{"compound": "niobium disulfide", "space_group": "#187", "measured": "NbS2 (phase not stated): formation enthalpy -356 kJ/mol (298.15 K)", "method": "r2SCAN+rVV10", "ΔE_f [eV atom⁻¹]": -1.20}
{"compound": "ordered Ta₀.₇₅Nb₀.₂₅N", "space_group": "#15", "method": "DFT (LDA)", "N(E) within ~0.4 eV of E_F [states/eV per atom]": 0.173}